Na2PdF4 (P2_1/c), (001) face, F termination above Na by r2SCAN -> F surface-atom displacement along the outward normal, referenced to the slab center -0.02 Å